Calculated properties

MgHf2Au3 (space group P4/mmm) | HSE06 hybrid DFT | mean atomic volume: 18.9 Å^3/atom
monoclinic GaCdAgS3 (space group Cm, No. 8) | r2SCAN meta-GGA | magnetic moment per atom: 0.00 μB per atom
trigonal Mn2HgRb3Br9 (space group P-3m1, No. 164) | r2SCAN+U+rVV10 | separation of the two highest valence bands in the VBM spin channel: 0.00 eV
monoclinic NpCa2Na2O6 (space group C2/m, No. 12) | r2SCAN+U | EFG V_zz (Na): -0.67 ×10²¹ V/m² | quadrupole asymmetry parameter for sodium: 0.27 | unsigned quadrupole coupling constant (QCC) of Na: 1.70 MHz | highest-frequency Na NQR line: 0.859 MHz | EFG V_zz (Ca): 3.23 ×10²¹ V/m² | quadrupole asymmetry parameter for calcium: 0.04
Zr3Ru2Cu (space group P4/mmm) | r2SCAN meta-GGA | electronic DOS at the Fermi energy: 0.55 per eV per atom
monoclinic PbSnBa2O6 (space group C2/m, No. 12) | r2SCAN meta-GGA | mean atomic volume: 14.9 Å^3/atom
orthorhombic BeCd2O3 (space group Cmc21, No. 36), Li_{Be} | r2SCAN with HSE06 band edges | N_unpaired (q = +1): 0.00 | N_unpaired (q = 0): 1 | N_unpaired (q = -1): 0.00
orthorhombic PtPd2Fe (space group Fmmm, No. 69) | vdW-DF-cx | electronic DOS in a window of about ±0.4 eV centered on the Fermi energy: 1.027 states/eV per atom | spin polarisation in the vicinity of the Fermi level: -29.71 % | largest local magnetic moment (spin contribution): 3.195 Bohr magnetons
monoclinic PuK5O6 (space group C2/m, No. 12) | r2SCAN+U | theoretical band gap E_g: 2.48 eV
orthorhombic K4AtBr3 (space group Cmmm, No. 65) | r2SCAN+rVV10 | ΔE(VB1–VB2): 0.22 eV
orthorhombic CrMnSb2O8 (space group Cmmm, No. 65) | HSE06 hybrid DFT | theoretical band gap E_g: 2.85 eV
tetragonal SrLiN(100) surface (space group P42/mmc, No. 131), terminated by a half-occupied layer of Li2N, with Sr2N beneath | r2SCAN meta-GGA | surface energy: 0.82 J/m2